L21 Au2TiIn was studied in r²SCAN (remark: has imaginary modes), where its most imaginary phonon frequency equals -15 1/cm and its ω_max equals 206 1/cm.
GeAs2Se4 in R-3m was studied in r2SCAN+rVV10 (remark: has imaginary modes), where its most imaginary phonon frequency equals -67 1/cm and its ω_max equals 242 1/cm.
Within r2SCAN+rVV10, MnScInSe3 in Cmcm (remark: has imaginary modes) is found to have a most imaginary phonon frequency of -23 1/cm, an ω_max of 290 1/cm and a highest long-wavelength LO phonon frequency ωLO of 288 1/cm.
Ba8W3Re2O24 in R-3m was studied in r²SCAN (remark: has imaginary modes), where its most imaginary phonon frequency equals -89 1/cm.
Within r2SCAN+U, Bi5V2O12 in C2 (remark: has imaginary modes) is found to have a most imaginary phonon frequency of -65 1/cm, an ω_max of 744 1/cm and a highest long-wavelength LO phonon frequency ωLO of 742 1/cm.
Within r²SCAN, K3Y(PO4)2 in P-3m1 (remark: has imaginary modes) is found to have a most imaginary phonon frequency of -68 1/cm, an ω_max of 1215 1/cm and a highest long-wavelength LO phonon frequency ωLO of 1215 1/cm.
beta-manganese pyrovanadate was studied in r2SCAN+U (remark: has imaginary modes), where its most imaginary phonon frequency equals -36 1/cm, its ω_max equals 968 1/cm and its highest long-wavelength LO phonon frequency ωLO equals 968 1/cm.
Within r2SCAN+U, ZrVO4 in I41md (remark: has imaginary modes) is found to have a most imaginary phonon frequency of -334 1/cm and an ω_max of 791 1/cm.
Within r2SCAN+U, CaV4O8 in C2/m (remark: has imaginary modes) is found to have a most imaginary phonon frequency of -136 1/cm, an ω_max of 715 1/cm and a highest long-wavelength LO phonon frequency ωLO of 715 1/cm.
Within r2SCAN+rVV10, Sr2Sb2O2Te3 in C2/m (remark: has imaginary modes) is found to have a most imaginary phonon frequency of -11 1/cm, an ω_max of 595 1/cm and a highest long-wavelength LO phonon frequency ωLO of 590 1/cm.
Within r²SCAN, Rb2W2O7 in P21/c (remark: has imaginary modes) is found to have a most imaginary phonon frequency of -17 1/cm, an ω_max of 985 1/cm and a highest long-wavelength LO phonon frequency ωLO of 921 1/cm.
Within r²SCAN, potassium fluoroselenite in P21/m (remark: has imaginary modes) is found to have a most imaginary phonon frequency of -32 1/cm, an ω_max of 927 1/cm and a highest long-wavelength LO phonon frequency ωLO of 927 1/cm.